{"formula": "SmRhSn", "sg": "P-62m", "xc": "DFT-r2SCAN", "isochoric heat capacity (50 K) [J/(mol K)]": 34.8, "isochoric heat capacity (100 K) [J/(mol K)]": 59.7, "isochoric heat capacity (200 K) [J/(mol K)]": 70.5, "isochoric heat capacity (298 K) [J/(mol K)]": 72.9, "isochoric heat capacity (600 K) [J/(mol K)]": 74.4, "isochoric heat capacity (1000 K) [J/(mol K)]": 74.7}
{"formula": "CaCo(CO3)2", "sg": "R-3", "xc": "r²SCAN+U", "isochoric heat capacity (50 K) [J/(mol K)]": 23, "isochoric heat capacity (100 K) [J/(mol K)]": 71, "isochoric heat capacity (200 K) [J/(mol K)]": 126, "isochoric heat capacity (298 K) [J/(mol K)]": 156, "isochoric heat capacity (600 K) [J/(mol K)]": 206, "isochoric heat capacity (1000 K) [J/(mol K)]": 230}
{"formula": "tetragonal bismuth pentafluoride (BiF5)", "sg": "#87", "xc": "r²SCAN+rVV10", "isochoric heat capacity (50 K) [J/(mol K)]": 38.4, "isochoric heat capacity (100 K) [J/(mol K)]": 75.6, "isochoric heat capacity (200 K) [J/(mol K)]": 109.8, "isochoric heat capacity (298 K) [J/(mol K)]": 126.0, "isochoric heat capacity (600 K) [J/(mol K)]": 142.2, "isochoric heat capacity (1000 K) [J/(mol K)]": 147.0}
{"formula": "Pt8In2As", "sg": "P4/mmm", "xc": "DFT-r2SCAN", "isochoric heat capacity (50 K) [J/(mol K)]": 124, "isochoric heat capacity (100 K) [J/(mol K)]": 213, "isochoric heat capacity (200 K) [J/(mol K)]": 256, "isochoric heat capacity (298 K) [J/(mol K)]": 266, "isochoric heat capacity (600 K) [J/(mol K)]": 272, "isochoric heat capacity (1000 K) [J/(mol K)]": 274}
{"formula": "monoclinic CuInSeS", "sg": "#9", "xc": "DFT-r2SCAN", "isochoric heat capacity (50 K) [J/(mol K)]": 35.2, "isochoric heat capacity (100 K) [J/(mol K)]": 64.4, "isochoric heat capacity (200 K) [J/(mol K)]": 87.2, "isochoric heat capacity (298 K) [J/(mol K)]": 93.6, "isochoric heat capacity (600 K) [J/(mol K)]": 98.0, "isochoric heat capacity (1000 K) [J/(mol K)]": 99.2}
{"formula": "orthorhombic BaSrMgAs2", "sg": "#36", "xc": "r²SCAN+rVV10", "isochoric heat capacity (50 K) [J/(mol K)]": 48.0, "isochoric heat capacity (100 K) [J/(mol K)]": 89.5, "isochoric heat capacity (200 K) [J/(mol K)]": 113.5, "isochoric heat capacity (298 K) [J/(mol K)]": 119.5, "isochoric heat capacity (600 K) [J/(mol K)]": 123.5, "isochoric heat capacity (1000 K) [J/(mol K)]": 124.0}
{"formula": "VF4", "sg": "P21/c", "xc": "r²SCAN+U+rVV10", "isochoric heat capacity (50 K) [J/(mol K)]": 19.5, "isochoric heat capacity (100 K) [J/(mol K)]": 48.0, "isochoric heat capacity (200 K) [J/(mol K)]": 81.5, "isochoric heat capacity (298 K) [J/(mol K)]": 98.5, "isochoric heat capacity (600 K) [J/(mol K)]": 116.5, "isochoric heat capacity (1000 K) [J/(mol K)]": 121.5, "experimental value": "heat capacity = 107.04 J/(mol K) (298 K)"}
{"formula": "Sr6Ru3O14", "sg": "P3", "xc": "DFT-r2SCAN", "isochoric heat capacity (50 K) [J/(mol K)]": 110, "isochoric heat capacity (100 K) [J/(mol K)]": 246, "isochoric heat capacity (200 K) [J/(mol K)]": 398, "isochoric heat capacity (298 K) [J/(mol K)]": 469, "isochoric heat capacity (600 K) [J/(mol K)]": 540, "isochoric heat capacity (1000 K) [J/(mol K)]": 561}